DFT results

In₅As₃S₃ [Pmm2]; Boltzmann equation in r²SCAN+rVV10; wave-like tunneling fraction of the lattice thermal conductivity at room temperature from r2SCAN with van der Waals corrections: 1.94 %; κph anisotropy ratio (max/min, 300 K, r2SCAN-BTE): 2.72; lowest directional κL at room temperature (r2SCAN, phonon BTE): 2.32 W/(m K); mean relative phonon linewidth at room temperature (dispersion-corrected r2SCAN): 1.7 %; r2SCAN BTE lattice thermal conductivity at room temperature, averaged over x, y and z: 4.00 W/(m K)